Calculated properties

Pt3Al on amorphous SiO2 was studied in r2SCAN with HSE06 band edges (remark: a learned potential made the glass; doubtful), where its barrier height Φ_Bp equals 4.389 eV.
Co3Cr on amorphous HfO2 was studied in r2SCAN with HSE06 band edges (remark: a learned potential made the glass; doubtful), where its barrier height Φ_Bp equals 3.57 eV.
the Rh3Nb/a-HfSiO4 interface was studied in r2SCAN with HSE06 band edges (remark: a learned potential made the glass; doubtful), where its barrier height Φ_Bp equals 4.258 eV.
an a-Hf2Tm2O7 gate dielectric on 4H-SiC was studied in r2SCAN with hybrid band edges (remark: a learned potential made the glass; 4f levels left out), where its barrier height for holes going from 4H-SiC to Hf2Tm2O7 equals 2.42 eV.
Within r2SCAN with HSE06 band edges, the crystalline Rh/a-Al2O3 interface, interfacial oxygen 2 nm⁻² (remark: a learned potential made the glass; doubtful) is found to have a barrier height Φ_Bp of 3.322 eV.
Within r2SCAN+rVV10 with HSE06 band edges, monolayer BiOCl on Ti(0001) (remark: the sheet didn't stay whole; this method failed a lab check: a barrier's change between two contacts, against spectra) is found to have a barrier height Φ_Bp of 1.098 eV.
Within r2SCAN with HSE06 band edges, the CoTl/a-HfO2 interface (remark: a learned potential made the glass; doubtful) is found to have a barrier height Φ_Bp of 3.924 eV.
the Ag3Ir/a-SiO2 interface was studied in r2SCAN with HSE06 band edges (remark: a learned potential made the glass; doubtful), where its barrier height Φ_Bp equals 5.25 eV.
an a-TiO2 gate dielectric on GaN was studied in r2SCAN with hybrid band edges (remark: a learned potential made the glass), where its barrier height for holes going from GaN to TiO2 equals 0.924 eV. Experimentally, the interface of GaN with TiO2 has a valence band offset of 0.09 eV (GaN's edge is the higher, oxidised Ti film, XPS).
Within r2SCAN with HSE06 band edges, NbNi on amorphous HfSiO4 (remark: a learned potential made the glass; doubtful) is found to have a barrier height Φ_Bp of 4.324 eV.
Within r2SCAN with HSE06 band edges, Ag3Zn on amorphous HfSiO4 (remark: a learned potential made the glass; doubtful) is found to have a barrier height Φ_Bp of 4.685 eV.
the Zr/a-SiO2 interface was studied in r2SCAN with HSE06 band edges (remark: a learned potential made the glass; doubtful), where its barrier height Φ_Bp equals 5.543 eV.
Within r2SCAN with hybrid band edges, an a-Si0.5Ta0.5O1.93N0.21 gate dielectric on GaN (remark: a learned potential made the glass) is found to have a barrier height for holes going from GaN to Si0.5Ta0.5O1.93N0.21 of 1.297 eV.
Within r2SCAN with HSE06 band edges, the CoHf/a-SiO2 interface (remark: a learned potential made the glass; doubtful) is found to have a barrier height Φ_Bp of 5.542 eV.
Within r2SCAN with HSE06 band edges, the Pd3Pt/a-SiO2 interface (remark: a learned potential made the glass; doubtful) is found to have a barrier height Φ_Bp of 4.44 eV.
Within r2SCAN with HSE06 band edges, InGaP2(110) with an Yb overlayer (remark: this method failed a lab check: a barrier's change between two contacts on one III–V crystal; this method failed a lab check: a barrier's change between two nitrides or other such compounds on Si or Ge) is found to have a barrier height Φ_Bp of 1.03 eV.
BiOI monolayer/Y(0001) was studied in r2SCAN+rVV10 with HSE06 band edges (remark: the sheet didn't stay whole; this method failed a lab check: a barrier's change between two contacts, against spectra), where its barrier height Φ_Bp equals 2.769 eV.
Within r2SCAN with hybrid band edges, amorphous SmTaO4 on 4H-SiC (remark: a learned potential made the glass; 4f levels left out) is found to have a barrier height for holes going from 4H-SiC to SmTaO4 of 2.264 eV.
Within r2SCAN+rVV10 with HSE06 band edges, BiOCl monolayer/Cu(100) (remark: this method failed a lab check: a barrier's change between two contacts, against spectra) is found to have a barrier height Φ_Bp of 3.88 eV.
Sr3Pd on amorphous HfO2 was studied in r2SCAN with HSE06 band edges (remark: a learned potential made the glass; doubtful), where its barrier height Φ_Bp equals 4.60 eV.
Within r2SCAN with HSE06 band edges, the W3Hf/a-HfO2 interface (remark: a learned potential made the glass; doubtful) is found to have a barrier height Φ_Bp of 4.206 eV.
crystalline Ti3YC4 on amorphous Al2O3 with 7 O/nm² between them was studied in r2SCAN with HSE06 band edges (remark: a learned potential made the glass; doubtful), where its barrier height Φ_Bp equals 4.035 eV.
Within r2SCAN with HSE06 band edges, Y on amorphous HfSiO4 (remark: a learned potential made the glass; doubtful) is found to have a barrier height Φ_Bp of 5.107 eV.
the AlY/a-ZrO2 interface was studied in r2SCAN with HSE06 band edges (remark: a learned potential made the glass; doubtful), where its barrier height Φ_Bp equals 4.34 eV.